Computed values

Q: What does DFT (PBEsol) give for NiSb2 (space group Pnnm) (remark: doubtful: two programs disagree under PBEsol)?
A: The resistivity times mean free path, ρλ (mean over directions) is 13.29 10⁻¹⁶ Ω m².

Q: What does DFT (r2SCAN) give for intermetallic TaNi₂Cu (space group I4̄m2, No. 119) (on the lattice of ZrNi2Cu)?
A: The resistivity times mean free path, ρλ (mean over directions) is 14.11 10⁻¹⁶ Ω m², the resistivity times mean free path, ρλ (in the basal plane) is 10.74 10⁻¹⁶ Ω m² and the resistivity times mean free path, ρλ (along c) is 37.87 10⁻¹⁶ Ω m².

Q: What does DFT (PBEsol) give for intermetallic HfTi₂Ru (space group P4/mmm, No. 123)?
A: The resistivity times mean free path, ρλ (mean over directions) is 9.332 10⁻¹⁶ Ω m², the resistivity times mean free path, ρλ (in the basal plane) is 8.168 10⁻¹⁶ Ω m², the resistivity times mean free path, ρλ (along c) is 13.05 10⁻¹⁶ Ω m², the Poisson's ratio (Hill average) is 0.288, the longitudinal speed of sound in a polycrystal is 5.144 km/s and the transverse speed of sound in a polycrystal is 2.807 km/s.